Computed values

Within HSE06 + spin-orbit coupling, SnGeTe2 (R3m) is found to have a undoped conductivity over relaxation time (300 K) of 0.87 ×10¹⁸ per Ω m s, a undoped conductivity over relaxation time (600 K) of 3.7 ×10¹⁸ per Ω m s and a undoped conductivity over relaxation time (900 K) of 8.1 ×10¹⁸ per Ω m s.
magnesium scandium selenide (MgSc2Se4) (I-42m, #121) was studied in LDA, where its lowest optical phonon at the zone centre (negative if imaginary) equals 60.09 cm⁻¹, its mean electronic relative permittivity equals 5.912, its long-wavelength refractive index (mean over directions) equals 2.432 and its birefringence (extraordinary less ordinary index) equals -0.090.